r²SCAN predicts that La₄MnSn₈ (Pmm2, No. 25) has a D(EF) of 0.40 per eV per atom. r²SCAN gives Sr2Pd6CuSi (C2/m) a D(EF) of 0.33 per eV per atom. r²SCAN gives TaNi₅Cu₂ (I4/mmm, No. 139) a D(EF) of 0.49 per eV per atom. r²SCAN predicts that BaPtSn₃ (I4mm, No. 107) has a D(EF) of 0.34 per eV per atom. r²SCAN predicts that PdAu₆Zn₅ (Cmmm, No. 65) has a D(EF) of 0.29 per eV per atom. r²SCAN predicts that YbPdGa₂ (Cmcm, No. 63) has a D(EF) of 0.91 per eV per atom. r²SCAN gives La₂AgSn₂ (C2/m, No. 12) a D(EF) of 0.36 per eV per atom. r²SCAN gives Ag₂AlCr₂S₆ (C2/m, No. 12) a D(EF) of 0.076 per eV per atom. r²SCAN predicts that WRe₃Be₈ (P3m1, No. 156) has a D(EF) of 0.24 per eV per atom. r²SCAN+rVV10 predicts that La6Ag2ON (P21/c) has a D(EF) of 0.68 per eV per atom. r²SCAN gives SrIn6Sn (Cmmm) a D(EF) of 0.48 per eV per atom. r²SCAN predicts that BaMg₃Ag₂ (C2/m, No. 12) has a D(EF) of 0.50 per eV per atom. r²SCAN gives PdRhO₃ (Cmmm, No. 65) a D(EF) of 0.28 per eV per atom. r²SCAN gives Sr₄Cu₃Al (Pmm2, No. 25) a D(EF) of 0.73 per eV per atom. r²SCAN predicts that Pt₄GaSb (P4/mmm, No. 123) has a D(EF) of 0.29 per eV per atom. r²SCAN predicts that YSc₂Ag (P4mm, No. 99) has a D(EF) of 0.86 per eV per atom. r²SCAN predicts that Pd₃Au₂Bi (Cmmm, No. 65) has a D(EF) of 0.40 per eV per atom. r²SCAN gives Hf₂Zn₃In₃ (Pmmm, No. 47) a D(EF) of 0.26 per eV per atom. r²SCAN predicts that Hf₂Zr₂Co₂In₅ (P2/m, No. 10) has a D(EF) of 0.31 per eV per atom. r²SCAN gives Cs₃SrAs₂O₆ (P-3m1, No. 164) a D(EF) of 0.40 per eV per atom. r²SCAN gives Ti₄MoCo₅ (P4/mmm, No. 123) a D(EF) of 0.56 per eV per atom. r²SCAN predicts that Pd₅Sn (C2/m, No. 12) has a D(EF) of 0.55 per eV per atom. r²SCAN gives BaBiO3 (Pm-3m) a D(EF) of 0.16 per eV per atom. r²SCAN predicts that LaPdCu₂Ga₂ (Cmmm, No. 65) has a D(EF) of 0.53 per eV per atom.